Computed values

DFT (r2SCAN) gives tetragonal PtNiMn2N (space group P4/mmm) a sizes of spin moments (with spin-orbit coupling, Mn) of 3.22 μB. DFT (r2SCAN) predicts that monoclinic Np2CeCa3N6 (space group C2/m) has a sizes of spin moments (with spin-orbit coupling, Np) of 2.43 μB. DFT (r2SCAN) gives ScWMn4 (space group F-43m) a sizes of spin moments (with spin-orbit coupling, Mn) of 3.05 μB. r2SCAN+rVV10 predicts that monoclinic PaCsSe2 (space group P2_1/m) has a sizes of spin moments (with spin-orbit coupling, Pa) of 1.25 μB and a net spin moment (with spin-orbit coupling) of 1.94 μB per formula unit. DFT (r2SCAN) gives cubic ReScRa2O6 (space group Fm-3m) a sizes of spin moments (with spin-orbit coupling, Re) of 0.83 μB. r2SCAN+rVV10 gives hexagonal NpRbS2 (space group P6_3/mmc) a sizes of spin moments (with spin-orbit coupling, Np) of 3.53 μB and a net spin moment (with spin-orbit coupling) of 3.88 μB per formula unit. r2SCAN+rVV10 predicts that orthorhombic U2La2Se7 (space group Imm2) has a sizes of spin moments (with spin-orbit coupling, U) of 1.87 μB and a net spin moment (with spin-orbit coupling) of 3.80 μB per formula unit. DFT (r2SCAN) predicts that tetragonal AmCu2La3O8 (space group P4mm) has a sizes of spin moments (with spin-orbit coupling, Am) of 4.91 μB and a net spin moment (with spin-orbit coupling) of 5.20 μB per formula unit.